Calculated properties

Compound & Space group & Case & Theory & Lowest ω$_{opt}$(Γ) (< 0 if imaginary) [cm⁻¹] \\
\hline
ordered Zr$_{0.25}$Ti$_{0.75}$Si & Cm, #8 & +2% uniaxial strain along [100] & DFT-PBEsol & 160.8 \\
BeIn$_{2}$SnAs$_{2}$P$_{2}$ & C2, #5 & at 1 GPa & HISS+SOC & 81.14 \\